Calculations on IrPSe in Pbca with r2SCAN yield an energy above hull of 14 meV/atom, a cohesive energy of 5.09 eV/atom, a density of 9.90 g/cm³ and a formation energy with spin-orbit coupling of -0.733 eV/atom. Experiment gives IrPSe (pyrite type, P213) a density of 10.3 g/cm³ (298 K, ordered, X-ray density). With r2SCAN, we obtain for alpha-ZrSb2 a colour CIELAB (L*) of 77, a colour CIELAB (a*) of 1, a colour CIELAB (b*) of -1 and a colour CIELAB (C*) of 1. With SevenNet-0 (machine-learned potential), we obtain for VMo6Cr in Cmmm a lowest optical phonon at the zone centre (negative if imaginary) of 71.96 cm⁻¹. Calculations on Sr2ZnAsN in P2_1/m, #11 with r2SCAN yield an electron Frohlich coupling of 1.34, an electron polaron binding of 47 meV, an electron polaron mass of 1.0 m_e, a hole Frohlich coupling of 1.01, a hole polaron binding of 35 meV and a hole polaron mass of 0.35 m_e.